First-principles data

formula & symmetry & case & functional & result \\
\hline
Li2Cu5Si4O14 & P-1 & - & r2SCAN & elastic constant (C11) 147 GPa; elastic constant (C12) 60.1 GPa; elastic constant (C13) 47.2 GPa; elastic constant (C22) 139 GPa; elastic constant (C23) 73.6 GPa; elastic constant (C33) 220 GPa \\
MgGe$_4$Se$_5$ & R$\bar{3}$m & - & r2SCAN+rVV10 & density 5.41 g/cm³; energy above competing phases 89 meV/atom; cohesive energy 3.56 eV/atom \\
Zr$_9$GeTe$_{15}$ & P3m1 & (0001) surface plane & r2SCAN & surface energy 0.06 J/m2 \\
RhPt8Pd2 & C2/m & (001) surface, 5.9 Å film & HSE06 & density of states within about 0.2 eV of the Fermi level 0.830 states/eV per atom \\